Simulation summary

With PBEsol, we obtain for cubic Os2Sc (Fd-3m, No. 227) a unit cell volume of 391.9 Å³ and a number of formula units Z of 8.

With r2SCAN, we obtain for Cu3Au-type TiZn3 a cell volume V (4 atoms) of 58.51 Å³.

With r2SCAN+U, we obtain for orthorhombic CrO4Zn (Cmcm, No. 63) a conventional cell volume of 286.1 Å³ and a number of atoms in the cell of 24.

Calculations on A15 AsV3 (Pm-3n, No. 223) with PBEsol yield a conventional cell volume of 102.2 Å³, a number of formula units Z of 2 and a volume per atom of 12.78 Å³.

With MACE-MPA-0 (machine-learned potential), we obtain for monoclinic F8NiSn2Sr (P2/m, No. 10) a volume of the conventional unit cell of 210.6 Å³ and a number of formula units Z of 1.

Calculations on monoclinic Pb3SSe3Sn (Cm, No. 8) with PBEsol yield a unit cell volume of 434.4 Å³ and a number of atoms in the cell of 16.

With r2SCAN, we obtain for Ca3MgSb3 (R3c) a volume of the conventional unit cell (hexagonal axes) of 1209 Å³ and a number of formula units Z of 6.

Calculations on hexagonal MoS2Se2W (P-6m2, No. 187) with GFN1-xTB (tight binding) yield a cell volume V of 109.3 Å³, a number of atoms in the cell of 6 and a volume per atom of 18.21 Å³.

Calculations on Ba6Pb2NF (Fm-3m) with r2SCAN+rVV10 yield a unit cell volume of 1342 Å³, a number of atoms in the cell of 40 and a volume per atom of 33.54 Å³.

Calculations on trigonal Cu4S3 (P-3m1, No. 164) with r2SCAN yield a unit cell volume of 113.3 Å³ and a number of formula units Z of 1.

Calculations on hexagonal CdSe (P6_3/mmc, No. 194) with r2SCAN+rVV10 yield a unit cell volume (Z = 2) of 91.64 Å³.

Calculations on Cu8P (I4/mmm) with r2SCAN+D3(BJ) yield a conventional cell volume of 203.2 Å³ and a number of atoms in the cell of 18.